The (311) surface of fcc platinum (7.1 Å thick film) was studied in HSE12s, where its theoretical VBM–CBM gap equals 0.00 eV. Experimentally, bulk Pt (Fm-3m) has a band gap of 0 eV (a metal, no gap). Within r2SCAN+rVV10, the thallium strontium neptunium selenide Tl2SrNpSe4 (No. 10) is found to have a theoretical VBM–CBM gap of 0.43 eV.